Compound, Symmetry, System, Functional, Remark, Result
Ag3PSe4, I-42m, holes, r²SCAN + SOC, "The undoped crystal's own electrons and holes change the coefficient by 10 μV/K or more up to 10¹⁸ per cm³ at 600 K and up to 10¹⁹ at 900 K, and the second set's often at heavier doping and lower temperature too. Those values, of which some even have their sign reversed, hang on the gap, and on giving electrons and holes the same relaxation time. r2SCAN usually makes a gap too narrow. HSE06 gives these bands a gap of 1.29 eV", thermopower at 300 K for a doping level of 1e+18 cm⁻³ 660 uV/K; thermopower at 300 K for a doping level of 1e+19 cm⁻³ 462 uV/K; thermopower at 300 K for a doping level of 1e+20 cm⁻³ 269 uV/K; thermopower at 300 K for a doping level of 1e+21 cm⁻³ 110 uV/K
InY2LaO, P4/mmm, "neutral missing O atom (V_O), 30-atom cell", r²SCAN+D3(BJ)-ATM, -, density of states within about 0.4 eV of the Fermi energy 0.661 states/eV per atom
Pt2ZrHf3, P4mm, -, DFT-r2SCAN, -, minimum hafnium–platinum bond distance d_min 2.85 Å; minimum zirconium–platinum bond distance d_min 2.91 Å
MoSi2 contact to GaAs(100), -, -, r²SCAN with HSE06 band edges, this method failed a lab check: a barrier's change between two contacts on one III–V crystal; this method failed a lab check: a barrier's change between two nitrides or other such compounds on Si or Ge, n-type SBH 0.72 eV; p-type SBH 0.51 eV
TaGaBa2O6, Fm-3m, -, SCAN, -, ΔHf -3.05 eV per atom
Cu9SbAs2S12, I-42m, holes, HSE06 + SOC, -, maximum S²σ/τ at 300 K 16 ×10¹⁰ W/(m K² s); maximum S²σ/τ at 600 K 33 ×10¹⁰ W/(m K² s); maximum S²σ/τ at 900 K 54 ×10¹⁰ W/(m K² s)
Ni2Fe, -, "(001) thin film, about 9 Å thick", DFT-r2SCAN, -, work function φ 4.74 eV
Ga2BaSi2O8, C2/c, "missing O atom (V_O), site 8f at 0.25 0.12 0.0, in the growth that favours it most", r²SCAN with HSE06 band edges, further charges may be stable, defect formation energy at the valence band maximum (q = +1) -0.38 eV; defect formation energy at the valence band maximum (q = 0) 1.45 eV
C15H14BrNO4, P1, -, DFT-HSE06, -, calculated band gap Eg 5.61 eV
Ag2PtBa, R3m, -, DFT-r2SCAN, -, DOS(EF) (with SOC) 0.40 per eV per atom
Li3NaSi6, Pnma, valence-band holes, r²SCAN + SOC, "The undoped crystal's own electrons and holes change the coefficient by 10 μV/K or more up to 10¹⁸ per cm³ at 300 K, up to 10¹⁹ at 600 K and up to 10²⁰ at 900 K, and the second set's often at heavier doping and lower temperature too. Those values hang on the gap, and on giving electrons and holes the same relaxation time. r2SCAN usually makes a gap too narrow. HSE06 gives these bands a gap of 0.47 eV", thermopower at 600 K for a doping level of 1e+18 cm⁻³ 46 uV/K; thermopower at 600 K for a doping level of 1e+19 cm⁻³ 186 uV/K; thermopower at 600 K for a doping level of 1e+20 cm⁻³ 138 uV/K; thermopower at 600 K for a doping level of 1e+21 cm⁻³ 36 uV/K
RbZn2BO3Cl2, R32, "substitutional F impurity at the O site (F_O), in the growth that favours it most", r²SCAN with HSE06 band edges, -, formation energy for EF in the middle of the band gap 0.79 eV
RuZrLiP, F-43m, -, DFT-PBEsol, -, average volume per atom 13.8 Å3/atom
Zn3AsBr3, Pm, -, DFT-HSE06, -, calculated band gap Eg 2.14 eV
SnAg3Te3, R-3, -, r²SCAN+rVV10, -, bare plasma frequency ωpl 2.20 eV; square root of the mean-square Fermi velocity 4.59 ×10⁵ m/s; product of electrical resistivity ρ and carrier mean free path λ 50.0 ×10⁻¹⁶ Ω m²; lowest Drude plasma frequency 1.54 eV; maximum Drude plasma frequency 2.46 eV; ρ0λ along the best axis 41.6 ×10⁻¹⁶ Ω m²
Li4P2S6, P-3m1, -, DFT-r2SCAN, -, pressure coefficient of the band gap dE_g/dP -5.9 meV/GPa; calculated derivative of the band gap with respect to ln V 0.21 eV; calculated logarithmic volume derivative of the minimum direct bandgap -0.06 eV; incompressibility K 36.6 GPa